[r²SCAN] Al3Co3Si4 (Im-3m): heat of formation = -0.35 eV per atom
[r²SCAN] SrMg6Zn4 (P-6m2): heat of formation = -0.14 eV per atom
[r²SCAN] Sc3O5 (C2/c): heat of formation = -3.51 eV per atom
[r²SCAN] Ga6Pr (P4/nbm): heat of formation = -0.39 eV per atom